| Compound | Space group | Method | Result |
|---|---|---|---|
| BaLiSeF | P4/nmm | r²SCAN-L | cell volume V (Z = 2) 170.5 Å³; volume per atom 21.32 Å³ |
| Ba2NF | #160 | DFT-r2SCAN | conventional cell volume (hexagonal axes) 272.8 Å³; number of formula units Z 3 |
| NbNi2 | #139 | DFT (LDA) | unit cell volume (Z = 2) 74.95 Å³ |
| InGaS2 | #140 | rev-vdW-DF2 | unit-cell volume 370.9 Å³; number of formula units Z 4; volume per atom 23.18 Å³ |